DFT results

HfPtNiCu (Pmmm) by HSE06 => volume of the conventional unit cell 57.87 Å³, number of atoms in the cell 4, volume per atom 14.47 Å³
calcium niobium oxide Ca$_{2}$NbO$_{4}$ (Pbam) by r²SCAN => volume of the unit cell 179.9 Å³, number of atoms in the cell 14
CuSi (P63/mmc) by r²SCAN => volume of the conventional unit cell (4 atoms) 55.08 Å³, volume per atom 13.77 Å³
vacancy-ordered double perovskite cesium tin(IV) chloride (Fm$\bar{3}$m) by GGA-PBE => conventional cell volume 1239 Å³, number of atoms in the cell 36, volume per atom 34.42 Å³
Hf$_{2}$ZrS$_{3}$Se$_{3}$ (P3m1) by LDA => volume of the conventional unit cell 198.2 Å³, number of atoms in the cell 9
MgZr$_{3}$Ir$_{2}$NiAlGa (Pm) by GGA-PBEsol => cell volume 151.5 Å³, number of formula units Z 1, volume per atom 16.83 Å³
cesium nickel iodide CsNiI$_{3}$ (P6$_{3}$/mmc) by r²SCAN (remark: not the ground state) => conventional cell volume 388.1 Å³, number of atoms in the cell 10
strontium cobalt oxide Sr$_{3}$CoO$_{5}$ (P6$_{3}$mc) by r²SCAN+U => unit cell volume (Z = 2) 275.6 Å³